Al₄In₂NSb₅ [P3m1]
functional: DFT (PBEsol)
unit cell volume (12 atoms): 331.3 Å³

wurtzite boron nitride
functional: PET-OMAD-S (machine-learned potential)
unit cell volume: 23.49 Å³
number of formula units Z: 2

alpha-Bi₂O₅Se
functional: revPBE
unit cell volume: 1176 Å³
number of formula units Z: 8
volume per atom: 18.38 Å³

Bi₂GaZr₅Hf [Amm2]
functional: r2SCAN meta-GGA
unit cell volume: 408.2 Å³
number of atoms in the cell: 18

copper(I) vanadate [I4̄2m]
functional: DFT (PBEsol)
unit cell volume (Z = 2): 182.2 Å³

silicon carbide [P6₃/mmc]
functional: vdW-DF-C09
unit cell volume (Z = 2): 34.31 Å³
volume per atom: 8.579 Å³

CrSb2 [Pnnm]
functional: DFT (PBEsol)
unit cell volume: 128.2 Å³
number of atoms in the cell: 6

Ga₂CuAgSe₂Te₂ [C2]
functional: BEEF-vdW
unit cell volume (Z = 2): 443.4 Å³

CuCoTi₆ [I4/mmm]
functional: DFT (PBEsol)
unit cell volume: 236.8 Å³
number of atoms in the cell: 16
volume per atom: 14.80 Å³

BeCo₂Hf [Fm3̄m]
functional: r2SCAN meta-GGA
unit cell volume: 196.6 Å³
number of formula units Z: 4

SnSiO₄ [I4₁/amd]
functional: DFT (PBE)
unit cell volume (24 atoms): 263.9 Å³

Sc₄SiTe₃ [R3̄m]
functional: r2SCAN meta-GGA
unit cell volume (hexagonal axes): 585.1 Å³
number of atoms in the cell: 24

sodium carbide [P6̄m2]
functional: PET-OMat-S (machine-learned potential)
unit cell volume: 27.19 Å³
number of formula units Z: 1
volume per atom: 13.60 Å³

NiFe₂B [I4̄]
functional: DFT (PBEsol)
unit cell volume (Z = 8): 292.6 Å³

AlB2NSb2 [P3m1]
functional: PET-MAD-S 1.6 (machine-learned potential)
unit cell volume (Z = 1): 95.15 Å³

strontium titanate [Amm2]
functional: DFT (PBEsol)
unit cell volume (Z = 2): 118.4 Å³
volume per atom: 11.84 Å³